First-principles data

| crystal | space group | case | method | remark | result |
|---|---|---|---|---|---|
| Rb2OsBr4Cl2 | C2/m | - | r2SCAN+rVV10 shifted to the HSE06 gap | - | calculated absorption threshold measured from the band-gap energy 0.49 eV; direct absorption onset at α = 10 μm⁻¹ 2.66 eV; direct absorption coefficient at 589 nm 3.7 per μm; photovoltaic efficiency limit of a 0.5 μm film from direct optical transitions 16.4 % |
| lanthanum titanium niobium oxide (La7TiNb24O72) | P1 | - | r²SCAN | - | mass per unit volume 5.02 g/cm^3; energy above the convex hull of competing phases 34 meV/atom; E_coh per atom 6.85 eV atom⁻¹; DOS at EF 0.07 per eV per atom |
| BaAgPb2F8 | P-1 | - | r2SCAN shifted to the HSE06 gap | - | calculated absorption threshold measured from the band-gap energy 0.03 eV; direct absorption onset at α = 10 μm⁻¹ 4.59 eV; direct absorption coefficient at 589 nm 0.00 per μm; photovoltaic efficiency limit of a 0.5 μm film from direct optical transitions 10.6 % |
| Cs2TeO2F4 | C2/m | - | HSE12s | - | calculated Eg^dir 5.662 eV |
| Ta2RuPt intermetallic | Cmmm | uniaxial strain ∥ [001]: +0.8% | GGA-PBEsol | - | mean atomic volume 15.8 A^3/atom |
| TiPt2Cu2 intermetallic | C2/m | - | r²SCAN | - | ρ × λ (worst axis) 16.7 ×10⁻¹⁶ Ω m² |
| LaNi4Pt intermetallic | Cmmm | - | r²SCAN | - | ΔEf -0.45 eV atom⁻¹ |
| Cu2SnTe3 | Imm2 | - | r2SCAN+rVV10 | - | ħω_p 0.88 eV; square root of the mean-square Fermi velocity 3.56 ×10⁵ m/s; product of electrical resistivity ρ and carrier mean free path λ 243 ×10⁻¹⁶ Ω m²; minimum unscreened plasma frequency 0.72 eV; plasma frequency along the direction where it is highest 1.07 eV; product of resistivity and electron mean free path along the most favourable axis 171 ×10⁻¹⁶ Ω m² |
| indium gallium zinc oxide (InGaZnO4) | P2/m | pair made of a fluorine interstitial defect and a fluorine interstitial defect, atomically ordered alloy | r²SCAN | - | metastable (0/−) charge transition level above the VBM 0.88 eV; metastable (−/2−) charge transition level above the VBM 0.98 eV |
| MnFe2Al intermetallic | P4/mmm | - | GGA-PBEsol | - | calculated band gap 0.00 eV |
| 1T-SiTe2 | - | - | vdW-DF3-opt2 | - | ΔEf 0.06 eV atom⁻¹ |
| CsO2Cl | C2/c | - | DD-r2SCANH | - | calculated band gap 7.51 eV |
| CaSc2Te4 | Imma | - | r2SCAN+rVV10 | - | stiffness coefficient c11 82.4 GPa; stiffness coefficient c12 31.0 GPa; stiffness coefficient c13 14.3 GPa; stiffness coefficient c22 68.0 GPa; stiffness coefficient c23 15.3 GPa; stiffness coefficient c33 104 GPa |
| pyrochlore Sc2Si2O7 | Fd-3m | interstitial Sc | r2SCAN with HSE06 band edges | further charges may be stable | (3+/2+) charge transition level above the VBM 3.78 eV; (3+/2+) charge transition level below the CBM 1.89 eV; (2+/+) charge transition level above the VBM 4.01 eV; (2+/+) charge transition level below the CBM 1.67 eV |
| Y2S2Se | Immm | - | PET-OMAD-S (machine-learned potential) | - | mean atomic volume 26.6 A^3/atom |
| CaIr2SiGe | I4mm | +2% biaxial strain parallel to (100), zero out-of-plane strain | PET-OMat-S (machine-learned potential) | - | lowest optical-branch frequency at the BZ center (negative for an imaginary mode) 112.4 cm^-1 |